[r2SCAN+rVV10] La4N2Te3 (C2/m), at 300 K: cubic anharmonic force as a percentage of the harmonic force at classical thermal displacements = 15, percent 4-phonon contribution to τ⁻¹ of heat-carrying phonons = 9, wave-like tunneling share of κ_L in percent = 5